Calculated properties

With PBEsol+D3, we obtain for monoclinic NaGaAs [C2/m] (+3.38% shear deformation between [001] and [010]) a frequency of the lowest Γ-point optical mode (negative values denote imaginary frequencies) of 73.41 1/cm.

Calculations on MoP [P-6m2] (+3.6% shear strain between [11-20] and [0001]) with HSE yield a frequency of the lowest Γ-point optical mode (negative values denote imaginary frequencies) of 387.3 1/cm.

Calculations on CuCdAlSe3 [Cm] with PET-MAD-S 1.6 (machine-learned potential) yield a frequency of the lowest Γ-point optical mode (negative values denote imaginary frequencies) of 46.82 1/cm, a directionally averaged lattice thermal conductivity κL at 300 K of 3.883 W m⁻¹ K⁻¹ and an orientation-averaged phonon thermal conductivity at 300 K for isotopically pure material of 3.917 W m⁻¹ K⁻¹.

With HSE, we obtain for rhombohedral KInO2 [R-3m] a frequency of the lowest Γ-point optical mode (negative values denote imaginary frequencies) of 111.7 1/cm.